Simulation summary

At the r2SCAN level, the Zr-Fe-Ag compound Zr₅Fe₄Ag [P4/mmm] shows an incompressibility of 120 GPa.
According to CAM-B3LYP, Ca₂AgAuO₄ (calcium silver gold oxide) [C2/m] has an incompressibility of 104 GPa.
At the r2SCAN level, Nb48GaSi15 [P1] shows an incompressibility of 189 GPa.
At the r2SCAN level, V₂Pd₂N (vanadium palladium nitride) [R3̄m] shows an incompressibility of 183 GPa.
At the r2SCAN level, Ti₄MoN₄ (titanium molybdenum nitride) [I4/m] shows an incompressibility of 274 GPa.
According to HSE12s, Ba₂P (barium phosphide) [Pnnm] has an incompressibility of 25 GPa.
According to r2SCAN, SrPtSn [Pnma] has an incompressibility of 77 GPa.
According to r2SCAN, TiNbPt2 [P4/mmm] has an incompressibility of 229 GPa.
At the r2SCAN level, K2W2O7 [P21/c] shows an incompressibility of 60 GPa.
According to r2SCAN, Na3MoO4Cl [P4/nmm] has an incompressibility of 40 GPa.
According to PBEsol, TiIrRhIn [I-4m2] has an incompressibility of 216 GPa.
At the r2SCAN level, the La-Pd-Ag compound La₂Pd₂Ag₃ [C2/m] shows an incompressibility of 82 GPa.
At the r2SCAN level, the Zr-Ni-Ga compound Zr₂NiGa₃ [R3̄m] shows an incompressibility of 136 GPa.
At the PBEsol level, BeAl₂P₂ (beryllium aluminum phosphide) [P6₃/mmc] (remark: doubtful: the cell is unstable against strain in DFT) shows an incompressibility of 82 GPa.
At the PET-OMat-S (machine-learned potential) level, the Fe-Pt-Mn compound Fe₄Pt₃Mn [Pmmm] shows an incompressibility of 54 GPa.
At the HSE06 level, Sn₄Si₃C [P3m1] shows an incompressibility of 72 GPa.
According to r2SCAN, the La-Ir-In-Ga compound La₂Ir₃InGa₄ [P4̄m2] has an incompressibility of 123 GPa.
At the r2SCAN level, pyrochlore Cd₂Ta₂O₇ shows an incompressibility of 174 GPa.
At the PET-MAD-S 1.6 (machine-learned potential) level, Na₂TiN₂ (sodium titanium nitride) [P3̄m1] shows an incompressibility of 54 GPa.
At the r2SCAN level, Tm₁₅S₂₂ (thulium sulfide) [C2/m] shows an incompressibility of 83 GPa.
At the r2SCAN level, the La-Pt-Ga-Al compound LaPtGaAl₂ [I4mm] shows an incompressibility of 100 GPa.
At the r2SCAN level, BaTi₂O₅ (barium titanium oxide) [C2] shows an incompressibility of 132 GPa.
According to r2SCAN, Ba₃B₆O₁₁(OH)₂ [Pc] has an incompressibility of 80 GPa.
According to r2SCAN, the Sr-Ca-La-Rh compound SrCa₂LaRh [P4/mmm] has an incompressibility of 31 GPa.
At the r2SCAN level, SrCd₂Cl₆ (strontium cadmium chloride) [Pbcn] shows an incompressibility of 37 GPa.
At the r2SCAN+rVV10 level, Cd₈SbAsP₂I₄ [P4̄] shows an incompressibility of 35 GPa.
At the r2SCAN+rVV10 level, NiAs-type NiTe [P6₃/mmc] shows an incompressibility of 112 GPa. As measured, NiTe (P63/mmc) has a bulk modulus of 103 GPa.
According to r2SCAN+rVV10, Cu2SeS3 [P21] has an incompressibility of 87 GPa.
According to r2SCAN, SrRh [I41/amd] has an incompressibility of 50 GPa.
At the r2SCAN level, the Ti-Co-Cu compound Ti₂CoCu [P4/mmm] shows an incompressibility of 150 GPa.
According to r2SCAN+U, Ba₃Mn₂IrO₉ (barium manganese iridium oxide) [R3̄m] has an incompressibility of 109 GPa.
According to PBEsol, ThSF₂ [Pmmn] has an incompressibility of 126 GPa.